Simulation summary

KZn2(BO3)Cl2 in R32 by r²SCAN (remark: signs depend on the cell's orientation) → d11 coefficient 2.5 pC/N, d14 coefficient -5.6 pC/N
ScRu2Si in Fm-3m by r²SCAN → stiffness coefficient c11 353 GPa, stiffness coefficient c12 142 GPa, stiffness coefficient c44 63.2 GPa